Computed values

At the r2SCAN ΔSCF with a full core hole level, HS–Si–Si–OCH3 dimers at −0.5% strain shows a ΔE_B(O 1s) of -0.47 eV and a Si 2p XPS shift of the left-hand atom of 0.54 eV.